crystal; symmetry; theory; remark; net magnetic moment [μB per formula unit]
Fe5Ge; Cmmm; WC; -; 11.06
MgGe3Se4; R3; B3LYP; -; 0.00
Ba7Ca8Cu(O2)16; P1; PBE0; the magnetic order is undecided; 1.00
ScIn3S6; I41/amd; r²SCAN+rVV10; -; 0.00
NiGaTeO6; P-31c; r²SCAN+U; -; 0.00
BaLa3As3S; P4/mmm; r2SCAN; -; 0.00
Ni2HfGe; Fm-3m; r2SCAN; -; 0.00
MgBeO2; I-42d; r2SCAN; -; 0.00
Ba3Ru2O9; R-3c; r2SCAN; -; 4.00
CaYPd4Au2; Pmm2; r2SCAN; -; 0.00
NiPtBr6; R-3; r²SCANh; not the ground state; 2.0
CuTiRuO6; Pc; r2SCAN; the magnetic order is undecided; 1.00
Li2CuNpS4; P2/m; r2SCAN; -; 0.00
RbAlF4; P4/mbm; r2SCAN; -; 0.00
Sc3Nb2Si3; P63/mcm; PBEsol; -; 0.00
KPd3Te3; Immm; r²SCAN+rVV10; -; 0.00
CsMoO2(AsO4); Fddd; r2SCAN; -; 0.00
Cs2S3; Cmc21; r²SCAN+rVV10; -; 0.00
LaHf2N3; P-3m1; r2SCAN; -; 0.00
ScInN2; Pmma; r2SCAN; -; 0.00
LiScB2O5; P-1; HSE06; -; 0.00
Fe5Co; P2/m; LDA; -; 13.57
K3Zn2F9; P-3m1; r2SCAN; -; 2.00
KAgBi2O4; P-1; r2SCAN; -; 0.00